## 1T-platinum diselenide
PBE+D3(BJ) results
volume of the conventional unit cell: 59.38 Å³
number of atoms in the cell: 3
volume per atom: 19.79 Å³

## orthorhombic CuLuSrTe3 [Cmcm]
DFT (r2SCAN) results
volume of the conventional unit cell: 700.6 Å³
number of formula units Z: 4

## orthorhombic Bi2TeTh [Cmcm]
rev-vdW-DF2 results
volume of the conventional unit cell: 523.2 Å³
number of formula units Z: 4

## Ti6Si2C [P4/mmm]
PET-MAD-S 1.6 (machine-learned potential) results
volume of the conventional unit cell: 131.3 Å³
number of formula units Z: 1
volume per atom: 14.58 Å³

## rhombohedral BrNbSe [R3m]
DFT (r2SCAN) results
volume of the conventional unit cell (hexagonal axes, Z = 12): 877.0 Å³

## monoclinic Cd2HgPbSe4 [C2]
DFT-PBEsol results
volume of the conventional unit cell (Z = 2): 494.0 Å³

## HfTiS4 [Pc]
MACE-MPA-0 (machine-learned potential) results
volume of the conventional unit cell: 223.4 Å³
number of formula units Z: 2
volume per atom: 18.62 Å³

## antiperovskite CMgNi3
DFT-PBE results
volume of the conventional unit cell (Z = 1): 55.69 Å³